First-principles data

- HfS2 (0001) [P-3m1] on top of AlNbO4 (20-1) [C2/m], fit 3: r²SCAN+rVV10 with HSE06 band edges valence offset (film less substrate) -0.0398 eV, conduction offset (film less substrate) -3.31 eV
- C2N2Te3 in Pnma, No. 62, under biaxial strain of +2.4% in the (100) plane: r²SCAN+D3(BJ) energy relative to the unstrained cell 1.862 meV/atom, mean in-plane stress, positive in tension 0.469 GPa
- AuPd4NiSn2 in Amm2, No. 38: SevenNet-0 (machine-learned potential) volume 16 Å³ per atom
- Y2CuSb in Amm2, 121Sb Mössbauer spectrum: DFT-r2SCAN isomer shift against InSb (Sb) 1.91 mm/s, quadrupole coupling (Sb) 3.33 mm/s, field gradient Vzz (Sb) -7.59 ×10²¹ V/m², field gradient's asymmetry (Sb) 0.34
- LaCu3Fe4O12 in Im-3: DFT-r2SCAN magnetic moment 0.7 μB per atom
- CrAsTe in P213, No. 198, calculated at 300 K: DFT-r2SCAN frequency below which heat is carried (50%) 60 cm-1, frequency below which heat is carried (90%) 90 cm-1
- PdB2O4 in I-42d, S on O's site, site 16e at 0.07 0.66 0.25: r²SCAN with HSE06 band edges unpaired electrons (charge +1) 1, unpaired electrons (charge 0) 0.00
- Sc8CN3S3 in R-3m, No. 166: DFT-r2SCAN bulk modulus 133 GPa